Sr3Cu2Sc2O5S2 [I4/mmm], (101) surface, ending in S over Cu, from the bulk band edges by hybrid DFT (HSE06) → conduction band minimum below the vacuum level 1.00 eV
SnSSe, S-site Bi in a sheet, 1 of 12 replaced by hybrid DFT (HSE06) (remark: doubtful) → conduction band minimum below the vacuum level 5.39 eV